Simulation summary

monoclinic CsNa2Cl3·2H2O (C2/c) was studied in r²SCAN, where its highest polar longitudinal frequency equals 3585 cm-1.